Simulation summary

Nb3Br8 in R-3m was studied in PBE0 (remark: in its own antiferromagnetic order), where its net magnetic moment equals 0.00 μB per formula unit. Within DFT (PBEsol), Sr₂Rh₃ intermetallic in Cmce, orthorhombic is found to have a net magnetic moment of 0.00 μB per formula unit. Within r2SCAN meta-GGA, BaCaS2 in R-3m is found to have a total spin moment of 0.00 μB/formula unit. the barium copper silicide BaCuSi in C2/m, monoclinic was studied in r2SCAN meta-GGA, where its total spin moment per formula unit equals 0.00 μB. MnGeCl₆ in R3, rhombohedral was studied in rev-vdW-DF2 (remark: another spin order may be lower), where its total spin moment equals 5.00 μB/formula unit. lead nickel tungstate (Pb₂NiWO₆) in C2/m, monoclinic was studied in TASK (remark: another spin order may be lower), where its magnetic moment equals 2.00 μB/formula unit. Within r2SCAN+rVV10, platinum sesquisulfide (Pt₂S₃) in R3̄m, rhombohedral is found to have a total spin moment of 0.00 μB per formula unit. Within r2SCAN+rVV10, the chromium titanium selenide CrTi₃Se₈ in R3̄m, rhombohedral (remark: the magnetic order is undecided) is found to have a total magnetic moment of 0.00 μB per formula unit. CuZn2As2O8 in P-1 was studied in r2SCAN meta-GGA (remark: other calculations of this phase find no net moment), where its total magnetic moment equals 1.00 μB/formula unit. the bismuth indium tantalum oxide BiInTa₂O₈ in P2/c, monoclinic was studied in r2SCAN meta-GGA, where its magnetic moment equals 0.00 μB/formula unit. the thallium cadmium gold sulfide TlCd₂AuS₄ in I4/m, tetragonal was studied in r2SCAN meta-GGA, where its total spin moment per formula unit equals 0.00 μB. LuScP2 in P4/mmm was studied in r2SCAN meta-GGA, where its magnetic moment equals 0.00 μB per formula unit. Within r2SCAN meta-GGA, Sc₂SiAs in I4₁/amd, tetragonal is found to have a magnetic moment of 0.00 μB/formula unit. the titanium hafnium vanadium nitride Ti₂Hf₂VN₅ in I4mm, tetragonal was studied in RPBE (remark: another spin order may be lower), where its magnetic moment per formula unit equals 0.72 μB. Within HSE06 hybrid DFT, the potassium lutetium oxide KLuO₂ in R3̄m, rhombohedral is found to have a total spin moment of 0.00 μB/formula unit. MnSeTe in P3m1, trigonal was studied in DFT-LDA, where its net magnetic moment equals 2.96 μB per formula unit. the lithium lanthanum neptunium sulfide LiLa₂NpS₆ in P2₁/c, monoclinic was studied in r2SCAN meta-GGA, where its magnetic moment per formula unit equals 0.00 μB. Within r2SCAN meta-GGA, boron subphosphide (B₆P) in Cmce, orthorhombic is found to have a net moment of 0.00 μB/formula unit. Within DFT-LDA, MnRhNiSn in F-43m is found to have a magnetic moment of 4.09 μB/formula unit. Within r2SCAN meta-GGA, MnFe₂Pt₃ intermetallic in P2/m, monoclinic (remark: another spin order may be lower) is found to have a total magnetic moment per formula unit of 11.42 μB. Within r2SCAN meta-GGA, monoclinic gadolinium aluminium borate in C2, monoclinic is found to have a total magnetic moment of 7.0 μB/formula unit. Within PBEsol+SOC, RbUF6 in R-3 (remark: another spin order may be lower) is found to have a total magnetic moment of 0.78 μB/formula unit. Within r2SCAN meta-GGA, FeCo₄Ga₃ intermetallic in R3̄m, rhombohedral is found to have a total magnetic moment of 0.00 μB/formula unit. Within r2SCAN+rVV10, the silver gold mercury phosphide AgAuHgP₂ in Cmcm, orthorhombic is found to have a net magnetic moment of 0.00 μB/formula unit.